Simulation summary

Calculations on a substitutional Cl impurity at the Se site paired with the Se vacancy (ClSe–VSe) in zincblende ZnSe [No. 216] with HSE06 hybrid DFT yield a binding energy of the complex for p-type limit, E_F = E_v (energy released on pairing) of -0.72 eV.
Calculations on Tl2PbBr2I2 [No. 12] with PET-MAD-S 1.6 (machine-learned potential) yield a volume of 39 Å3/atom.